First-principles data

potassium polonide(111) surface (Fm-3m), 14.3 Å film
functional: TASK
surface ionization potential (IP): 3.4 eV